DFT results

compound & symmetry & case & method & result \\
\hline
CuGePS & R3m & at 300 K & r2SCAN & single-grain lattice thermal conductivity κl (a axis, 100 nm grain) 8.8 W/m·K; single-grain lattice thermal conductivity κl (b axis, 100 nm grain) 8.8 W/m·K; lattice thermal conductivity κL of an individual 100 nm crystallite along the c axis 6.2 W/m·K \\
Dy₂CuB₈O₁₆ & P2₁/c, monoclinic & at a temperature of 300 K & r2SCAN & single-grain lattice thermal conductivity κl (a axis, 100 nm grain) 4.9 W/m·K; single-grain lattice thermal conductivity κl (b axis, 100 nm grain) 2.6 W/m·K; lattice thermal conductivity κL of an individual 100 nm crystallite along the c axis 2.4 W/m·K \\
Ba₄In₂Te₂S₅ & P4/mbm, tetragonal & at a temperature of 300 K & r2SCAN+rVV10 & single-grain lattice thermal conductivity κl (a axis, 100 nm grain) 1.0 W/m·K; single-grain lattice thermal conductivity κl (b axis, 100 nm grain) 1.0 W/m·K; lattice thermal conductivity κL of an individual 100 nm crystallite along the c axis 1.1 W/m·K \\
Ca₂MgP₂ & Cmc2₁, orthorhombic & at a temperature of 600 K & r2SCAN & single-grain lattice thermal conductivity κl (a axis, 100 nm grain) 2.1 W/m·K; single-grain lattice thermal conductivity κl (b axis, 100 nm grain) 1.3 W/m·K; lattice thermal conductivity κL of an individual 100 nm crystallite along the c axis 1.6 W/m·K \\
Y6MnSn2S14 & P3 & at 300 K & r2SCAN & single-grain lattice thermal conductivity κl (a axis, 100 nm grain) 0.92 W/m·K; single-grain lattice thermal conductivity κl (b axis, 100 nm grain) 0.92 W/m·K; lattice thermal conductivity κL of an individual 100 nm crystallite along the c axis 1.0 W/m·K \\
Ni₃Mo₂O₈(TeO₃) & C2/m, monoclinic & at a temperature of 600 K & r2SCAN+U & single-grain lattice thermal conductivity κl (a axis, 100 nm grain) 2.2 W/m·K; single-grain lattice thermal conductivity κl (b axis, 100 nm grain) 2.3 W/m·K; lattice thermal conductivity κL of an individual 100 nm crystallite along the c axis 1.7 W/m·K \\
apatite Ca₅(PO₄)₃F & - & at a temperature of 300 K & r2SCAN & single-grain lattice thermal conductivity κl (a axis, 100 nm grain) 1.3 W/m·K; single-grain lattice thermal conductivity κl (b axis, 100 nm grain) 1.3 W/m·K \\
Y₂O(CN₂)₂ & C2/c, monoclinic & at a temperature of 600 K & r2SCAN & single-grain lattice thermal conductivity κl (a axis, 100 nm grain) 2.0 W/m·K; single-grain lattice thermal conductivity κl (b axis, 100 nm grain) 2.0 W/m·K; lattice thermal conductivity κL of an individual 100 nm crystallite along the c axis 2.3 W/m·K \\
Ba₂Co(SeO₃)₂Cl₂ & Pnnm, orthorhombic & at a temperature of 300 K & r2SCAN+U & single-grain lattice thermal conductivity κl (a axis, 100 nm grain) 1.2 W/m·K; single-grain lattice thermal conductivity κl (b axis, 100 nm grain) 0.77 W/m·K; lattice thermal conductivity κL of an individual 100 nm crystallite along the c axis 1.5 W/m·K \\
Ba3Te2S & P-3m1 & at 600 K & r2SCAN+rVV10 & single-grain lattice thermal conductivity κl (a axis, 100 nm grain) 1.3 W/m·K; single-grain lattice thermal conductivity κl (b axis, 100 nm grain) 1.3 W/m·K; lattice thermal conductivity κL of an individual 100 nm crystallite along the c axis 1.4 W/m·K \\
SNAS (Sr₃Al₃NbSi₂O₁₄) & - & at a temperature of 300 K & r2SCAN & single-grain lattice thermal conductivity κl (a axis, 100 nm grain) 1.9 W/m·K; single-grain lattice thermal conductivity κl (b axis, 100 nm grain) 1.9 W/m·K; lattice thermal conductivity κL of an individual 100 nm crystallite along the c axis 2.8 W/m·K \\
K₂ReI₆ & P2₁/c, monoclinic & at a temperature of 300 K & r2SCAN+rVV10 & single-grain lattice thermal conductivity κl (a axis, 100 nm grain) 0.26 W/m·K; single-grain lattice thermal conductivity κl (b axis, 100 nm grain) 0.29 W/m·K; lattice thermal conductivity κL of an individual 100 nm crystallite along the c axis 0.29 W/m·K \\
GdY₁₅O₂₄ & C2, monoclinic & at a temperature of 600 K & r2SCAN & single-grain lattice thermal conductivity κl (a axis, 100 nm grain) 3.5 W/m·K; single-grain lattice thermal conductivity κl (b axis, 100 nm grain) 3.6 W/m·K; lattice thermal conductivity κL of an individual 100 nm crystallite along the c axis 3.6 W/m·K \\
Na₃AgO₂ & Ibam, orthorhombic & at a temperature of 300 K & r2SCAN & single-grain lattice thermal conductivity κl (a axis, 100 nm grain) 3.5 W/m·K; single-grain lattice thermal conductivity κl (b axis, 100 nm grain) 2.5 W/m·K; lattice thermal conductivity κL of an individual 100 nm crystallite along the c axis 3.7 W/m·K \\
kotoite-type Cd₃(BO₃)₂ & - & at a temperature of 300 K & r2SCAN & single-grain lattice thermal conductivity κl (a axis, 100 nm grain) 2.5 W/m·K; single-grain lattice thermal conductivity κl (b axis, 100 nm grain) 2.6 W/m·K; lattice thermal conductivity κL of an individual 100 nm crystallite along the c axis 2.1 W/m·K \\
VCoAs & Pnma & at 600 K & r2SCAN & single-grain lattice thermal conductivity κl (a axis, 100 nm grain) 5.2 W/m·K; single-grain lattice thermal conductivity κl (b axis, 100 nm grain) 5.7 W/m·K; lattice thermal conductivity κL of an individual 100 nm crystallite along the c axis 5.8 W/m·K \\